Compound & Symmetry & Method & Magnetic moment [μB/atom] \\
\hline
Al3 Mg1 Rh4 & P4/mmm, No. 123 & r²SCAN & 0.0 \\
Cl3 Cr1 Tl1 & Pnma, No. 62 & r²SCAN+U+rVV10 & 0.8 \\